selenium monosulfide [C2]; r²SCAN+rVV10; bulk modulus K: 11 GPa
V2MoCr8 [C2/m]; r2SCAN meta-GGA; bulk modulus K: 119 GPa
BiHg2TaO3F3 [Pc]; r²SCAN+rVV10; bulk modulus K: 70 GPa
rhodium dioxide [Pbcn]; r²SCAN+rVV10; bulk modulus K: 248 GPa